With r2SCAN, we obtain for In (Fm-3m) an elastic stiffness C11 of 41.8 GPa, an elastic stiffness C12 of 42.7 GPa and an elastic stiffness C44 of 4.1 GPa.
Calculations on Cu2TiIn (P63/mmc) with r2SCAN yield a formation energy of -0.11 eV atom⁻¹.
With r2SCAN, we obtain for the (110) surface of Fe2CoSn (F-43m) an E_surf of 1.49 J/m2.
With r2SCAN, we obtain for Fe3Co (Cmcm) an Im ε_inter at ħω = 0.5 eV of 36, an Im ε_inter at ħω = 0.75 eV of 28, an Im ε_inter at ħω = 1 eV of 25, an Im ε_inter at ħω = 1.25 eV of 24, an Im ε_inter at ħω = 1.5 eV of 21 and an Im ε_inter at ħω = 2 eV of 19.
Calculations on MgHfCu2 (P4/mmm) with r2SCAN yield a mean imaginary dielectric constant ε₂ due to interband transitions at wavelengths of 800 to 2500 nm of 25.
With r2SCAN+rVV10, we obtain for Li4CaSb2 (R-3m) a conduction-band effective mass of 0.37 m0.
With r2SCAN, we obtain for monoclinic InTaO4 a formation energy of -2.63 eV atom⁻¹.
With r2SCAN, we obtain for Ca2GaVO6 (P21/c) an RMS atomic displacement (V, a axis, 298 K) of 0.065 Å, a r.m.s. amplitude of vibration of vanadium parallel to the b axis at 298 K of 0.066 Å, a square root of the c-axis mean-square displacement (MSD) of V at 298 K of 0.065 Å, an RMS atomic displacement (O, a axis, 298 K) of 0.078 Å, a r.m.s. amplitude of vibration of oxygen parallel to the b axis at 298 K of 0.079 Å and a square root of the c-axis mean-square displacement (MSD) of O at 298 K of 0.078 Å.